According to r2SCAN+U, LiCoPO₄ (space group No. 7) has a total spin moment of 0.00 μB per formula unit.

At the r2SCAN meta-GGA level, SrLa₂O₄ (space group No. 6) shows a total spin moment of 0.00 μB per formula unit.

According to r2SCAN meta-GGA, Sc₄NiPt (space group No. 11) has a total spin moment of 0.00 μB per formula unit.

According to r2SCAN+rVV10, Ti₂AuZnSb₃ (space group No. 5) (remark: the magnetic order is undecided) has a total spin moment of 0.2 μB per formula unit.

At the r2SCAN meta-GGA level, Hf₅Zn₃ (space group No. 193) shows a total spin moment of 0.00 μB per formula unit.

According to HSE06+D3, GeAs2Te4 (space group R-3m) has a total spin moment of 0.00 μB per formula unit.

At the r2SCAN+U level, BaNiSi₂O₆ (space group No. 15) shows a total spin moment of 0.00 μB per formula unit.

At the DFT (PBE) level, TiIrAl₂ (space group No. 139) (remark: another spin order may be lower) shows a total spin moment of 1.32 μB per formula unit.

At the r2SCAN meta-GGA level, MgHgIn (space group No. 107) shows a total spin moment of 0.00 μB per formula unit.

According to rev-vdW-DF2, hR3-CaSi₂ has a total spin moment of 0.00 μB per formula unit.

According to rev-vdW-DF2, NaHgF₃ (space group No. 62) has a total spin moment of 0.00 μB per formula unit.

At the r2SCAN meta-GGA level, Y₂MnIrO₆ (space group No. 14) shows a total spin moment of 0.00 μB per formula unit.